First-principles data

formula	symmetry	system	method	average phonon broadening relative to mode frequency at 300 K from the BTE with a machine-learning force field [%]	κ_C/(κ_P + κ_C) at 300 K (phonon BTE, ML potential) [%]	τ_4ph⁻¹/τ_tot⁻¹ for heat-carrying phonons at T = 300 K (machine-learned potential, Boltzmann equation) [%]	phonon mean-free-path at a normalised accumulated thermal conductivity of 0.5 at 300 K (Peierls–Boltzmann equation, ML interatomic potential) [nm]
Be1 Cr1 Lu1 O4	No. 62	temperature: 300	Boltzmann equation in PET-OMat, on a structure that the potential relaxed and DFT didn't	0.92	2.25	2.8	107.2